[DFT (r2SCAN)] Pd20Mn3P6 in Fm-3m: states at the Fermi level per eV per atom of its element (Mn 3d) = 0.13, states at the Fermi level per eV per atom of its element (Pd 4d) = 0.19, states at the Fermi level per eV per atom of its element (P 3p) = 0.28